| compound | space group | theory | frequency of the lowest Γ-point optical mode (negative values denote imaginary frequencies) [cm^-1] | Cp (300 K) [J/(mol K)] | 298.15 K entropy [J/(mol K)] |
|---|---|---|---|---|---|
| AlY3C | Pm-3m | PBEsol | 101.3 | 113.55 | 155.10 |